First-principles data

Li5 S4 Sb1 [Immm] | DFT-r2SCAN | electron effective mass along [100]: 0.23 mₑ | electron m* (∥ b): 0.99 mₑ | conduction-band effective mass along c: 1.8 mₑ